Calculated properties

DFT-r2SCAN gives Ag2 Ca1 Se2 (space group No. 164) a mh* (harmonic average over directions) of 0.630 mₑ.
DFT-r2SCAN predicts that NaAgCu2Cl4 (space group I-42m) has a calculated energy gap of 1.17 eV.